First-principles data

Crystal & Space group & System & Method & ω at 50% κ$_{ph}$ accumulation [cm-1] & ω at 90% κ$_{ph}$ accumulation [cm-1] \\
\hline
La2NiSnO6 & P21/c & at 300 K & r²SCAN+U & 50 & 166 \\
ZnScGaO$_4$ & Imma & for T = 600 K & r2SCAN & 67 & 201 \\
Ba$_2$FeTaO$_6$ & Fm$\bar{3}$m & for T = 300 K & r²SCAN+U & 82 & 311 \\
GeTeSe & C2/m & for T = 600 K & r²SCAN+rVV10 & 60 & 103 \\
Ca4SiP4 & P42/nmc & at 300 K & r2SCAN & 62 & 157 \\
Sr$_4$MnTiO$_8$ & Cmmm & for T = 300 K & r²SCAN+U & 74 & 293 \\
orthorhombic MgSrBaTe3 & Pnma, #62 & 300 K & r²SCAN+rVV10 & 36 & 87 \\
BaPtO3 & P63mc & at 300 K & r2SCAN & 158 & 305 \\
Ca3InP3 & Pnma & at 600 K & r2SCAN & 46 & 153 \\
TiSnGeO$_6$ & P$\bar{3}$1c & for T = 300 K & r2SCAN & 78 & 213 \\
GdCu$_2$O$_4$ & C2/c & for T = 600 K & r2SCAN & 64 & 166 \\
SrO & P63/mmc & at 600 K & r2SCAN & 85 & 169 \\